| Compound | Symmetry | Case | Functional | Remark | Result |
|---|---|---|---|---|---|
| BaIn2As2 | P2/m | Se incorporated on the As sublattice (site 2 of 4), Se doping level: 6.25% | HSE06 | - | theoretical largest energy gap near the Fermi level 0.478 eV; theoretical E_gap (HOMO-LUMO) 0.000 eV |
| Sr2Bi2Ti2OF2 | I4/mmm | - | r2SCAN | - | average Bader volume of Sr 18.0 Å3; average Bader volume of Bi 41.4 Å3; average Bader volume of Ti 11.3 Å3; average Bader volume of O 13.3 Å3; average Bader volume of F 14.5 Å3 |
| LuCu3Al2 | Cmmm | - | r2SCAN | - | ħω_p 5.75 eV; RMS Fermi velocity 7.42 ×10⁵ m/s; ρλ 11.6 ×10⁻¹⁶ Ω m²; lowest Drude plasma frequency 5.69 eV; maximum Drude plasma frequency 5.82 eV; product of resistivity and electron mean free path along the most favourable axis 11.2 ×10⁻¹⁶ Ω m² |
| TiCo2P2 | I4/mmm | - | HSE06 | - | theoretical E_gap 0.00 eV |
| K3Np2PuSe6 | C2/m | neptunium-237 Mössbauer spectra | r²SCAN+rVV10 | - | Np Mössbauer isomer shift with respect to NpAl2 23 mm/s |
| RuIr2NiAl4 | P4mm | Pt incorporated on the Ir sublattice (14-fold site), 1 out of 8 | HSE06 | - | energy of substitution 0.36 eV |
| MgSb2S4 | C2/m | - | r²SCAN+rVV10 and r²SCAN | - | Frohlich constant for electrons 1.22; electron-polaron binding energy Eb 40 meV; electron-polaron mass m_pol 0.46 m₀; hole Fröhlich coupling constant 1.93; stabilisation energy of the hole polaron 65 meV; polaronic hole mass 1.4 m₀ |
| BaCaVF7 | P2_1/c | - | HSE06 | - | theoretical Eg^dir 3.70 eV |
| LaSe/α-Ga2O3(0001) contact | - | - | r²SCAN with HSE06 band edges | this method failed its lab check | Schottky barrier Φn 0.76 eV; Schottky barrier Φp 3.86 eV |
| Li5GaS4 | P-42m | - | r²SCANh | - | total magnetic moment per atom 0.00 μB/atom |
| K3Mn2S4 | C2/c | - | r²SCAN+rVV10 | - | density of states at the Fermi level 0.18 per eV per atom |
| TiSn6F16 | C2/c | - | r²SCAN+rVV10 | - | me* along c 37 m₀ |
| Ti2Re2Rh2AlSi2 | I4/mmm | - | r2SCAN | - | enthalpy of formation -0.79 eV per atom |
| fergusonite LuNbO4 | - | - | r2SCAN | - | mean atomic volume 11.9 A^3/atom |
| Cd3Te2Se | Cc | self-trapped hole (STH) | r²SCAN+rVV10 | no self-trapped carrier was found | polaron binding energy 0.00 eV |
| MgCdTe2 | P3m1 | holes | HSE06 + SOC | - | thermopower S with 1e+18 carriers/cm³ at 300 K 554 μV K⁻¹; thermopower S with 1e+19 carriers/cm³ at 300 K 356 μV K⁻¹; thermopower S with 1e+20 carriers/cm³ at 300 K 165 μV K⁻¹; thermopower S with 1e+21 carriers/cm³ at 300 K 39 μV K⁻¹ |
| half-Heusler LuNiBi | - | absolute temperature 600 K | r2SCAN | - | median MFP of heat-carrying phonons 23 nm; median phonon group velocity (heat-carrying modes) 2.1 km s⁻¹; median relaxation time of heat-carrying phonons 8.6 ps |
| antiperovskite SrPt3P | - | (001) surface, outermost layer P, subsurface 4 Pt | r2SCAN | - | work function Φ 5.29 eV |
| Hf2Ta3Pt | R-3m | - | PBEsol | - | lowest optical phonon frequency at Γ (imaginary shown as negative) 80.63 cm⁻¹ |
| monoclinic Ga2Se3 | - | - | r2SCAN | no self-trapped carrier was found | self-trapped hole (STH) binding energy 0.00 eV |
| Li2O | P4_2/mnm | conduction electrons | HSE06 + SOC | - | thermopower S with 1e+18 carriers/cm³ at 900 K -631 μV K⁻¹; thermopower S with 1e+19 carriers/cm³ at 900 K -433 μV K⁻¹; thermopower S with 1e+20 carriers/cm³ at 900 K -240 μV K⁻¹; thermopower S with 1e+21 carriers/cm³ at 900 K -85 μV K⁻¹ |
| α-Mg3Sb2 | - | p-type conduction | r²SCAN + SOC | The undoped crystal's own electrons and holes change the coefficient by 10 μV/K or more up to 10¹⁸ per cm³ at 600 K and up to 10¹⁹ at 900 K, and the second set's often at heavier doping and lower temperature too. Those values, of which some even have their sign reversed, hang on the gap, and on giving electrons and holes the same relaxation time. r2SCAN usually makes a gap too narrow. HSE06 gives these bands a gap of 0.48 eV | thermopower S with 1e+18 carriers/cm³ at 600 K 294 μV K⁻¹; thermopower S with 1e+19 carriers/cm³ at 600 K 281 μV K⁻¹; thermopower S with 1e+20 carriers/cm³ at 600 K 118 μV K⁻¹; thermopower S with 1e+21 carriers/cm³ at 600 K 54 μV K⁻¹ |
| TiNbZn | P4/nmm | - | r2SCAN | - | per-atom electron population of the occupied Ti(3d) states 3.0; Ti 3d-band center vs. EF (occupied states) -1.47 eV; per-atom electron population of the occupied Nb(4d) states 4.4; Nb 4d-band center vs. EF (occupied states) -1.69 eV; per-atom electron population of the occupied Zn(3d) states 9.9; Zn 3d-band center vs. EF (occupied states) -7.74 eV |
| monoclinic WO3 | P21/c | - | r2SCAN | - | largest ωLO among the polar modes 1047 cm⁻¹ |